Simulation summary

BaFeO$_6$Te (P312); r2SCAN+U (remark: the magnetic order is undecided); total magnetic moment per formula unit: 4.00 μB
Pd4CuGaP (P4/mmm); r2SCAN meta-GGA; total magnetic moment per formula unit: 0.00 μB